{"formula": "Pd5Al2", "sg": "C2/c", "case": "(001) surface, 3.6 Å film", "xc": "r2SCAN meta-GGA", "work function [eV]": 4.38}
{"formula": "SrScP", "sg": "P4/nmm", "case": "(100) surface, 16.6 Å film", "xc": "MS1", "work function [eV]": 3.14}
{"formula": "ScMo2Al4 (101)", "sg": "I4/mmm", "case": "12.3 Å film", "xc": "DFT (PBEsol)", "work function [eV]": 4.58}
{"formula": "LaNiO3 (0001)", "sg": "R-3c", "case": "Ni termination above LaO3", "xc": "r2SCAN meta-GGA", "work function [eV]": 3.98}
{"formula": "CaNiAs", "sg": "P-6m2", "case": "(0001) surface, ending in Ca over NiAs", "xc": "r2SCAN meta-GGA", "work function [eV]": 3.38}
{"formula": "HfTi4Bi4 (120)", "sg": "I4/m", "xc": "DFT (PBEsol)", "work function [eV]": 4.14}
{"formula": "Mg5VO6 (010)", "sg": "C2/m", "case": "4.5 Å film", "xc": "r2SCAN meta-GGA", "remark": "doubtful", "work function [eV]": 2.97}
{"formula": "V2MoS6", "sg": "C2/m", "case": "two-dimensional structure, 2 layers", "xc": "HSE12s", "work function [eV]": 5.82}
{"formula": "FeB-type YPt (102)", "xc": "r2SCAN meta-GGA", "work function [eV]": 3.28}
{"formula": "Sr2PtGa3 (10-12)", "sg": "P-6m2", "case": "PtGa termination above Sr", "xc": "r2SCAN meta-GGA", "work function [eV]": 3.33}
{"formula": "Sr2Ag2SbP (0001)", "sg": "P-6m2", "case": "half a layer of Sr termination above AgP", "xc": "r²SCAN+rVV10", "work function [eV]": 1.82}
{"formula": "Ti7Ta2O7N2 (010)", "sg": "Amm2", "xc": "r2SCAN meta-GGA", "work function [eV]": 3.90}
{"formula": "PuSn3", "sg": "Pm-3m", "case": "(110) surface, ending in PuSn over 2 Sn", "xc": "r2SCAN meta-GGA", "work function [eV]": 3.42}
{"formula": "ZrSi (zirconium monosilicide)", "sg": "I41/amd", "case": "(114)-oriented surface", "xc": "r2SCAN meta-GGA", "work function [eV]": 3.69}
{"formula": "Zr9Mo4B (10-11)", "sg": "P63/mmc", "case": "Mo termination above Zr", "xc": "r2SCAN meta-GGA", "work function [eV]": 3.79}
{"formula": "cubic perovskite BaMoO3 (210)", "sg": "Pm-3m", "xc": "r2SCAN meta-GGA", "work function [eV]": 2.37}
{"formula": "Ba13Bi11O36 (212)", "sg": "P-1", "case": "2 O termination above 4 O", "xc": "r2SCAN meta-GGA", "work function [eV]": 4.67}
{"formula": "Co4Sn3Sb6S3 (10-11)", "sg": "R-3", "case": "no spin", "xc": "r2SCAN meta-GGA", "work function [eV]": 4.69}
{"formula": "Fe2Co13 (02-3)", "sg": "P-1", "case": "Fe2Co13 termination above Fe2Co13", "xc": "r2SCAN meta-GGA", "work function [eV]": 5.07}
{"formula": "MgPd2As", "sg": "Pnma", "case": "(001) surface, 8.4 Å film", "xc": "HSEsol", "work function [eV]": 4.68}
{"formula": "MnFeGa (101)", "sg": "Pnma", "case": "Ga termination above Mn", "xc": "r2SCAN meta-GGA", "work function [eV]": 4.23}
{"formula": "alpha-molybdenum monoboride (100)", "case": "7.8 Å film", "xc": "HSE06 hybrid DFT", "work function [eV]": 4.31}
{"formula": "antiperovskite tetracobalt nitride (110)", "case": "half a layer of Co2N termination above 2 Co", "xc": "r2SCAN meta-GGA", "work function [eV]": 4.44}
{"formula": "Er2NiAs2 (0001)", "sg": "P63/mmc", "case": "NiAs termination above Er", "xc": "r2SCAN meta-GGA", "work function [eV]": 5.31}